Calculated properties

r2SCAN predicts that the iron molybdenum oxide Fe₃MoO₆ [No. 146] (remark: the magnetic order is undecided) has a magnetic moment of 2.0 μB per formula unit.

r2SCAN gives the niobium platinum silicide NbPtSi [No. 62] a magnetic moment of 0.00 μB per formula unit.

PBE predicts that the cesium barium europium iodide Cs₂BaEuI₆ [No. 146] has a magnetic moment of 7.0 μB per formula unit.

PBE predicts that MnCo3 [Pmmm] (remark: another spin order may be lower) has a magnetic moment of 4.72 μB per formula unit.